ZrNbCN in P4/nmm by r²SCAN → minimum over directions of the r2SCAN phonon-limited resistivity ρ at room temperature 25.64 μΩ-cm, ρ_max/ρ_min over crystal directions in r2SCAN 6.53, phonon-limited resistivity at 77 K from the Ziman formula (r2SCAN) 4.81 μΩ-cm, temperature coefficient of the phonon-limited resistivity at room temperature in r2SCAN 0.400 % per K, electron transport lifetime τtr at room temperature (Drude model, r2SCAN) 3.1 fs, r2SCAN plasma frequency 6.70 eV